At the r2SCAN+rVV10 level, RbKNa2Te2 (space group P4mm) shows an energy offset between the first and second valence bands of 0.00 eV. At the r²SCAN level, TbBS3 (space group Pna21, orthorhombic) shows an energy offset between the first and second valence bands of 0.00 eV. According to r2SCAN+rVV10, CrF6 (space group R-3) has an energy offset between the first and second valence bands of 0.01 eV. At the r²SCAN level, Ba3SrBi2O9 (space group P-3m1, trigonal) shows an energy offset between the first and second valence bands of 0.00 eV. According to r²SCAN, NaTlRaO3 (space group C2/c, monoclinic) has an energy offset between the first and second valence bands of 0.17 eV. At the r2SCAN+rVV10 level, C11H9ClN2 (space group P-1, triclinic) shows an energy offset between the first and second valence bands of 0.05 eV. According to r²SCAN, RbAc2NpO6(O2) (space group P2/m, monoclinic) has an energy offset between the first and second valence bands of 0.55 eV. At the r²SCAN level, MgAlH5 (space group C2221, orthorhombic) shows an energy offset between the first and second valence bands of 0.23 eV. According to r²SCAN, Rb3La2InO6 (space group C2/m, monoclinic) has an energy offset between the first and second valence bands of 0.00 eV. According to r²SCAN, Ba2PoO5 (space group C2/c, monoclinic) has an energy offset between the first and second valence bands of 0.00 eV. According to r2SCAN+rVV10, BiScSe3 (space group R3m, rhombohedral) has an energy offset between the first and second valence bands of 0.60 eV. According to r2SCAN+rVV10, Cu2AsBr5 (space group P1, triclinic) has an energy offset between the first and second valence bands of 0.08 eV.